Simulation summary

Task: estimate the r2SCAN result for Tl2PbO3 (Cmcm).
Answer: conventional cell volume 469.1 Å³ and number of formula units Z 4

Task: estimate the PBE result for LaCo2BP (Cmcm).
Answer: volume of the unit cell (Z = 4) 285.4 Å³

Q: What does LDA give for Ge3 Se1 Te2 (P3m1)?
A: The volume of the unit cell is 143.3 Å³ and the number of atoms in the cell is 6.

Task: estimate the PBE+D3(BJ) result for TiZrS4 (P-3m1).
Answer: cell volume (12 atoms) 239.1 Å³

Q: What does PBEsol give for Ba1 Hf1 O6 Sr1 Ti1 (P4/mmm)?
A: The cell volume V is 262.3 Å³ and the number of atoms in the cell is 20.

Q: What does PBEsol give for Au1 O2 Rb1 (Cmcm)?
A: The unit cell volume is 344.4 Å³ and the number of atoms in the cell is 16.

Q: What does r2SCAN give for Ag1 Bi4 Cu2 (R-3m)?
A: The conventional cell volume (hexagonal axes, 21 atoms) is 517.3 Å³.

Task: estimate the r2SCAN result for O4 Sb1 Y1 (P2/c).
Answer: unit cell volume (Z = 2) 151.4 Å³